Within r²SCAN, Zr2Ti4In3N3 (space group C2/c) is found to have a Zr 4d PDOS at EF (states/eV/Zr atom) of 0.53, a Ti 3d PDOS at EF (states/eV/Ti atom) of 0.92, an In 5s PDOS at EF (states/eV/In atom) of 0.015, an In 5p PDOS at EF (states/eV/In atom) of 0.14 and a N 2p PDOS at EF (states/eV/N atom) of 0.043.
Within r²SCAN, YPdAg (space group I4mm) is found to have an Y 4d PDOS at EF (states/eV/Y atom) of 0.89, a Pd 4d PDOS at EF (states/eV/Pd atom) of 0.12 and an Ag 4d PDOS at EF (states/eV/Ag atom) of 0.024.
Within r²SCAN, HfRhAu2 (space group Pmmn) is found to have a Hf 5d PDOS at EF (states/eV/Hf atom) of 0.61, a Rh 4d PDOS at EF (states/eV/Rh atom) of 0.58 and an Au 5d PDOS at EF (states/eV/Au atom) of 0.077.
Within r²SCAN, Y3Mg3PtZn2 (space group P-62m) is found to have an Y 4d PDOS at EF (states/eV/Y atom) of 1.97, a Pt 5d PDOS at EF (states/eV/Pt atom) of 0.25 and a Zn 3d PDOS at EF (states/eV/Zn atom) of 0.018.
Within r²SCAN, CrFeCo14 (space group P4/mmm) is found to have a Cr 3d PDOS at EF (states/eV/Cr atom) of 0.86, a Fe 3d PDOS at EF (states/eV/Fe atom) of 0.52 and a Co 3d PDOS at EF (states/eV/Co atom) of 0.55.
Within r²SCAN, Pd4TlSb2As (space group Imm2) is found to have a Pd 4d PDOS at EF (states/eV/Pd atom) of 0.24, a Tl 6s PDOS at EF (states/eV/Tl atom) of 0.16, a Tl 6p PDOS at EF (states/eV/Tl atom) of 0.20, a Sb 5s PDOS at EF (states/eV/Sb atom) of 0.079, a Sb 5p PDOS at EF (states/eV/Sb atom) of 0.47 and an As 4s PDOS at EF (states/eV/As atom) of 0.068.
Sr3HgIn (space group Cmcm) was studied in r²SCAN, where its Sr 4d PDOS at EF (states/eV/Sr atom) equals 0.55, its Hg 5d PDOS at EF (states/eV/Hg atom) equals 0.021, its In 5s PDOS at EF (states/eV/In atom) equals 0.019 and its In 5p PDOS at EF (states/eV/In atom) equals 1.01.
Ti2Cu3Al3 (space group Pmmm) was studied in r²SCAN, where its Ti 3d PDOS at EF (states/eV/Ti atom) equals 1.58, its Cu 3d PDOS at EF (states/eV/Cu atom) equals 0.22 and its Al 3p PDOS at EF (states/eV/Al atom) equals 0.27.
Within r²SCAN, PdCu4Sb (space group F-43m) is found to have a Pd 4d PDOS at EF (states/eV/Pd atom) of 0.36, a Cu 3d PDOS at EF (states/eV/Cu atom) of 0.12, a Sb 5s PDOS at EF (states/eV/Sb atom) of 0.084 and a Sb 5p PDOS at EF (states/eV/Sb atom) of 0.57.
Within r²SCAN, Sc7SiS5 (space group Cmcm) is found to have a Sc 3d PDOS at EF (states/eV/Sc atom) of 0.99, a Si 3p PDOS at EF (states/eV/Si atom) of 0.098 and a S 3p PDOS at EF (states/eV/S atom) of 0.060.
Y5Bi4S (space group I4/m) was studied in r2SCAN+rVV10, where its Y 4d PDOS at EF (states/eV/Y atom) equals 0.38, its Bi 6s PDOS at EF (states/eV/Bi atom) equals 0.002, its Bi 6p PDOS at EF (states/eV/Bi atom) equals 0.080 and its S 3p PDOS at EF (states/eV/S atom) equals 0.028.
HfZr4N (space group C2/c) was studied in r²SCAN, where its Hf 5d PDOS at EF (states/eV/Hf atom) equals 0.64, its Zr 4d PDOS at EF (states/eV/Zr atom) equals 0.64 and its N 2p PDOS at EF (states/eV/N atom) equals 0.068.
K3YbAt6 (space group C2) was studied in r2SCAN+rVV10, where its Yb 5d PDOS at EF (states/eV/Yb atom) equals 0.010, its Yb 4f PDOS at EF (states/eV/Yb atom) equals 2.03 and its At 6p PDOS at EF (states/eV/At atom) equals 0.30.
Within r²SCAN, Y2CuIn (space group Fm-3m) is found to have an Y 4d PDOS at EF (states/eV/Y atom) of 0.97, a Cu 3d PDOS at EF (states/eV/Cu atom) of 0.11, an In 5s PDOS at EF (states/eV/In atom) of 0.016 and an In 5p PDOS at EF (states/eV/In atom) of 0.13.
Within r²SCAN, Ta3Al3C (space group Fd-3m) is found to have a Ta 5d PDOS at EF (states/eV/Ta atom) of 0.65, an Al 3p PDOS at EF (states/eV/Al atom) of 0.13 and a C 2p PDOS at EF (states/eV/C atom) of 0.14.
CuTa2Te4 (space group Pm) was studied in r²SCAN, where its Cu 3d PDOS at EF (states/eV/Cu atom) equals 0.15, its Ta 5d PDOS at EF (states/eV/Ta atom) equals 0.82, its Te 5s PDOS at EF (states/eV/Te atom) equals 0.010 and its Te 5p PDOS at EF (states/eV/Te atom) equals 0.25.